{"compound": "WGa4", "space_group": "Im-3m", "method": "r2SCAN", "mass density [g/cc]": 7.70, "ΔE vs. competing phases [meV per atom]": -91, "cohesive energy [eV per atom]": 3.96, "electronic density of states at the Fermi level N(EF) [per eV per atom]": 0.04}
{"compound": "A15 V3Pt", "space_group": "Pm-3n", "method": "PBEsol", "bulk modulus K [GPa]": 241}
{"compound": "barium iron niobate", "space_group": "P4/mmm", "method": "r2SCAN", "vertical energy spacing from the valence band edge to the next band below [eV]": 0.55, "smallest vertical gap to the next band up among states near the conduction band edge [eV]": 0.22, "minimum VB1–VB2 splitting over states near the VBM [eV]": 0.46}
{"compound": "Mg4GeSiO8", "space_group": "I-4", "method": "HSE06", "calculated direct gap Eg,dir [eV]": 5.336}
{"compound": "NaTlTe2", "space_group": "I4/mcm", "method": "r2SCAN+rVV10", "net magnetization [μ_B/atom]": 0.00}
{"compound": "AgPt3Au2", "space_group": "C2", "system": "(100) surface, 7.0 Å film", "method": "PBEsol", "surface energy [J m⁻²]": 1.37}
{"compound": "NaLi3Au2In2", "space_group": "P-4m2", "method": "r2SCAN", "cell volume per atom [Å³/atom]": 18.1}
{"compound": "ThBeSiC2", "space_group": "P3m1", "system": "wavelength: 633, thickness: 10", "method": "r2SCAN", "smallest principal value of ħω_p [eV]": 1.47, "reflectivity R(λ = 633 nm) [%]": 37, "localised surface plasmon Q factor (−ε1/ε2) for 633 nm light": 0.00, "L*": 70, "color coordinate a*": -5, "CIELAB b*": -7}